DFT-r2SCAN gives trititanium aluminide (P6$_{3}$/mmc, hexagonal) a root-mean-square displacement of Ti along one axis at 0 K of 0.043 Å and a root-mean-square displacement of Al along one axis at 0 K of 0.049 Å.